| crystal | space group | theory | result |
|---|---|---|---|
| monoclinic SnZnKRb | P2₁/m, monoclinic | r2SCAN meta-GGA | zz component of the Sn electric-field-gradient tensor in its principal axis system -1.98 ×10²¹ V/m²; η of the EFG at Sn 0.95 |
| Ni3Zn2Al2 | R-3m | r2SCAN meta-GGA | zz component of the Zn electric-field-gradient tensor in its principal axis system -4.31 ×10²¹ V/m²; η of the EFG at Zn 0.00; absolute value of eQV_zz/h at the zinc nucleus 12.7 MHz; highest nuclear quadrupole resonance frequency of zinc 3.82 MHz; zz component of the Al electric-field-gradient tensor in its principal axis system 2.48 ×10²¹ V/m²; η of the EFG at Al 0.00 |
| monoclinic Ti₆Li₂O₁₃ | C2/m, monoclinic | r2SCAN meta-GGA | zz component of the Li electric-field-gradient tensor in its principal axis system 0.34 ×10²¹ V/m²; η of the EFG at Li 0.65; absolute value of eQV_zz/h at the lithium nucleus 0.325 MHz; highest nuclear quadrupole resonance frequency of lithium 0.174 MHz |
| tetragonal InAgHf₂ | P4/mmm, tetragonal | r2SCAN meta-GGA | zz component of the In electric-field-gradient tensor in its principal axis system -12.6 ×10²¹ V/m²; η of the EFG at In 0.00; absolute value of eQV_zz/h at the indium nucleus 235 MHz; highest nuclear quadrupole resonance frequency of indium 39.1 MHz |
| cubic IrAgTl₂Cl₆ | Fm-3m, cubic | r2SCAN+rVV10 | zz component of the Tl electric-field-gradient tensor in its principal axis system 0.00 ×10²¹ V/m²; zz component of the Ag electric-field-gradient tensor in its principal axis system 0.00 ×10²¹ V/m²; zz component of the Ir electric-field-gradient tensor in its principal axis system 0.00 ×10²¹ V/m²; zz component of the Cl electric-field-gradient tensor in its principal axis system 20.8 ×10²¹ V/m²; η of the EFG at Cl 0.00; absolute value of eQV_zz/h at the chlorine nucleus 41.0 MHz |
| trigonal Pd₂MgCaGe₂ | P-3m1, trigonal | r2SCAN meta-GGA | zz component of the Ge electric-field-gradient tensor in its principal axis system 7.41 ×10²¹ V/m²; η of the EFG at Ge 0.00; absolute value of eQV_zz/h at the germanium nucleus 35.1 MHz; highest nuclear quadrupole resonance frequency of germanium 5.85 MHz |
| trigonal Ag₂RhY₃ | P-3m1, trigonal | r2SCAN meta-GGA | zz component of the Rh electric-field-gradient tensor in its principal axis system -2.01 ×10²¹ V/m²; η of the EFG at Rh 0.00; zz component of the Ag electric-field-gradient tensor in its principal axis system -1.06 ×10²¹ V/m²; η of the EFG at Ag 0.00 |
| monoclinic SbPO₄ | P2₁/m, monoclinic | r2SCAN+rVV10 | zz component of the Sb electric-field-gradient tensor in its principal axis system -34.8 ×10²¹ V/m²; η of the EFG at Sb 0.01; absolute value of eQV_zz/h at the antimony nucleus 456 MHz; highest nuclear quadrupole resonance frequency of antimony 137 MHz; zz component of the P electric-field-gradient tensor in its principal axis system 2.07 ×10²¹ V/m²; η of the EFG at P 0.47 |